Within r²SCAN+rVV10 shifted to the HSE06 gap, BaCsAsS4 [Pnma, no. 62] is found to have a n(0) of 2.12, an ε_inf of 4.48, an index of refraction n for 589 nm light of 2.20, a birefringence in the long-wavelength limit of 0.051, a birefringence value (Δn) at λ = 589 nm of 0.079 and an Abbe value of 17.

InCe2Rb3Se6 [C2/m, no. 12] was studied in r²SCAN+rVV10 shifted to the HSE06 gap, where its n(0) equals 2.14, its ε_inf equals 4.58, its index of refraction n for 589 nm light equals 2.23, its birefringence in the long-wavelength limit equals 0.113, its birefringence value (Δn) at λ = 589 nm equals 0.146 and its direct-transition absorption onset at α = 1 × 10⁴ cm⁻¹ equals 3.93 eV.

C6H4N4S [Pbcn, no. 60] was studied in r²SCAN+rVV10 shifted to the HSE06 gap, where its n(0) equals 1.95, its ε_inf equals 3.80, its index of refraction n for 589 nm light equals 2.05, its birefringence in the long-wavelength limit equals 0.606, its birefringence value (Δn) at λ = 589 nm equals 0.750 and its Abbe value equals 11.

Within r²SCAN shifted to the HSE06 gap + SOC, LaNiI [P-3m1] is found to have a n(0) of 4.91, an ε_inf of 24.1, an index of refraction n for 589 nm light of 2.45, a birefringence in the long-wavelength limit of 2.307, a birefringence value (Δn) at λ = 589 nm of 1.447 and a direct-transition absorption onset at α = 1 × 10⁴ cm⁻¹ of 0.43 eV.